Computed values

ordered ScSe₀.₅S₀.₅ (P6₃/mmc, No. 194), spin-orbit: if heavy by r2SCAN meta-GGA -> smallest principal value of the phonon-limited resistivity tensor at room temperature 33.57 μΩ-cm, ratio of the resistivity along the least conductive direction to that along the most conductive 2.89, phonon-limited resistivity at 77 K from the Ziman formula (r2SCAN, including any spin-orbit correction) 5.09 μΩ-cm, d ln ρe-ph/dT at room temperature (r2SCAN, SOC-corrected where applicable) 0.380 % per K, τ_Drude (300 K, r2SCAN, SOC-corrected where applicable) 17.0 fs, Drude plasma frequency from r2SCAN, SOC-corrected where applicable 2.59 eV